## nickel platinum selenide Ni5PtSe8 (F-43m, No. 216)
r2SCAN results
mean field temperature: 92 K
Curie Weiss temperature: -4.4 K
magnon bandwidth: 231 meV

## Cs3NaCd2F9 (P-3m1)
r2SCAN results
mean field temperature: 209 K
Curie Weiss temperature: 207 K
magnon bandwidth: 1570 meV

## La-Zn-Ga compound La5Zn4Ga (P4/mmm, No. 123)
r2SCAN results
mean field temperature: 30 K
magnon bandwidth: 138 meV

## Ca2RhO4 (Pbam)
r2SCAN results
mean field temperature: 255 K
Curie Weiss temperature: 253 K

## V-Pd compound VPd2 (Immm, No. 71)
r2SCAN results
mean field temperature: 623 K
Curie Weiss temperature: -762 K
magnon bandwidth: 250 meV
fastest magnon speed: 110 km/s

## BaCu2Ge2O7 (Pnma, No. 62)
r2SCAN results
mean field temperature: 189 K
Curie Weiss temperature: -173 K
magnon bandwidth: 117 meV
fastest magnon speed: 59 km/s

## strontium iridium vanadium oxide SrIrV2O8 (P-3m1, No. 164)
r2SCAN results
mean field temperature: 230 K
Curie Weiss temperature: 222 K
magnon bandwidth: 201 meV